Calculated properties

| crystal | space group | functional | result |
|---|---|---|---|
| InFeCuO4 | P2/m, No. 10 | r2SCAN+U+rVV10 | unit-cell volume 162.0 Å³; number of atoms in the cell 14 |
| Hg2Zn3PbS5Se | Cm, No. 8 | DFT-r2SCAN | conventional cell volume 569.5 Å³; number of atoms in the cell 24 |
| Ni8RuFe3 | C2/m, No. 12 | DFT-PBEsol | conventional cell volume 261.7 Å³; number of atoms in the cell 24; volume per atom 10.90 Å³ |
| Sn2ZnCdO6 | R3, No. 146 | DFT-PBE | cell volume V (hexagonal axes) 380.4 Å³; number of formula units Z 3 |